DFT results

Q: What does LDA give for CuAu-ordered Ga₀.₅Al₀.₅N?
A: The unit-cell volume is 42.73 Å³ and the number of atoms in the cell is 4.

Q: What does PBE+U give for CsPtCoF6 (space group Imma)?
A: The unit-cell volume is 635.0 Å³ and the number of formula units Z is 4.

Task: estimate the r2SCAN result for Co₂Hf₂InIr₂Pb (space group P4̄m2).
Answer: unit cell volume (Z = 1) 138.1 Å³ and volume per atom 17.26 Å³

Q: What does r2SCAN give for B20 GeRu?
A: The unit cell volume is 114.4 Å³, the number of formula units Z is 4 and the volume per atom is 14.30 Å³.

Task: estimate the LDA+U result for BiHf₂KO₆ (space group I4̄2m).
Answer: unit cell volume (20 atoms) 260.6 Å³ and volume per atom 13.03 Å³

Task: estimate the PBEsol result for HfMn₂P₂ (space group I4/mmm).
Answer: unit cell volume 127.4 Å³ and number of formula units Z 2

Task: estimate the r2SCAN result for SrCaZn2 (space group Fm-3m).
Answer: unit cell volume 430.4 Å³ and number of formula units Z 4

Q: What does r2SCAN give for Ra2Pd2Au (space group Cmcm)?
A: The unit-cell volume is 610.4 Å³, the number of atoms in the cell is 20 and the volume per atom is 30.52 Å³.

Task: estimate the r2SCAN+rVV10 result for Na₂NiSnTe₄ (space group I4̄).
Answer: unit-cell volume 483.9 Å³ and number of formula units Z 2

Task: estimate the MACE-MPA-0 (machine-learned potential) result for ordered Na₁.₅Li₀.₅O (space group Pn3̄m).
Answer: conventional cell volume 159.8 Å³ and number of atoms in the cell 12

Task: estimate the PBE result for D022 NbAl3 (space group I4/mmm).
Answer: volume of the conventional unit cell 128.0 Å³ and number of atoms in the cell 8

Task: estimate the PBEsol result for IMn₂P (space group P3m1) (remark: not the ground state).
Answer: conventional cell volume 90.92 Å³ and number of atoms in the cell 4

Task: estimate the r2SCAN+D4 result for ZrSiS (zirconium silicon sulfide) (space group P4/nmm).
Answer: unit-cell volume 101.8 Å³ and number of atoms in the cell 6

Q: What does PBEsol+D3(BJ) give for AgAl₅ (space group P6̄2m)?
A: The cell volume V (Z = 1) is 95.17 Å³.

Q: What does r2SCAN give for Al₃CuNb₂Ru₄ (space group Amm2)?
A: The volume of the conventional unit cell is 286.2 Å³, the number of atoms in the cell is 20 and the volume per atom is 14.31 Å³.

Task: estimate the MACE-MPA-0 (machine-learned potential) result for InGa2As3 (space group P3m1).
Answer: unit cell volume (6 atoms) 154.4 Å³

Task: estimate the r2SCAN+U result for CsF₆NaNp (space group P3̄1c).
Answer: volume of the unit cell 402.7 Å³ and number of formula units Z 2

Task: estimate the r2SCAN result for Zr4AlB7 (space group P-6m2).
Answer: cell volume 134.6 Å³ and number of atoms in the cell 12

Q: What does PET-OMAD-S+D3(BJ) (machine-learned potential) give for ZrS₂ (zirconium disulphide) (space group P4₂/nmc)?
A: The unit-cell volume (Z = 2) is 116.4 Å³ and the volume per atom is 19.41 Å³.

Q: What does MACE-MPA-0 (machine-learned potential) give for HfO₉Sr₃Ti₂ (space group P3̄m1)?
A: The unit cell volume (Z = 1) is 193.3 Å³ and the volume per atom is 12.89 Å³.

Task: estimate the r2SCAN+rVV10 result for TlAu(SO4)2 (space group C2/m).
Answer: volume of the unit cell 330.7 Å³ and number of formula units Z 2

Q: What does r2SCAN give for ordered Ba₀.₅Sr₀.₅TiO₃ (space group P4/mmm)?
A: The unit cell volume (10 atoms) is 123.3 Å³ and the volume per atom is 12.33 Å³.

Task: estimate the PBE result for WZ indium monophosphide.
Answer: cell volume V 105.8 Å³ and number of formula units Z 2

Q: What does r2SCAN+U+rVV10 give for AgBr₃Mn (space group R3̄)?
A: The cell volume (hexagonal axes) is 779.7 Å³ and the number of atoms in the cell is 30.

Q: What does LDA give for sursassite (Al₃H₃Mn₂O₁₄Si₃)?
A: The cell volume is 436.0 Å³, the number of atoms in the cell is 50 and the volume per atom is 8.720 Å³.

Q: What does PBE give for MnO (space group R-3m)?
A: The volume of the conventional unit cell (hexagonal axes, Z = 3) is 65.30 Å³.

Q: What does SevenNet-l3i5 (machine-learned potential) give for BaMg2Ti2O7 (space group Cmm2)?
A: The unit-cell volume is 576.0 Å³ and the number of atoms in the cell is 48.

Task: estimate the r2SCAN result for Pt₂Sc₃Zn₉ (space group Immm).
Answer: cell volume 448.6 Å³ and number of atoms in the cell 28

Task: estimate the PET-MAD-S 1.6 (machine-learned potential) result for CdO₃Zn₂ (space group Cmc2₁).
Answer: unit cell volume (Z = 4) 314.7 Å³

Task: estimate the r2SCAN+rVV10 result for AsSc₄Te₃ (space group Cmmm).
Answer: unit cell volume (16 atoms) 385.1 Å³

Task: estimate the PBEsol result for AgCu₄ (space group C2/m).
Answer: conventional cell volume 124.6 Å³ and number of atoms in the cell 10

Task: estimate the PBEsol result for Li₇O₆V (space group R3).
Answer: cell volume V (hexagonal axes, 42 atoms) 355.9 Å³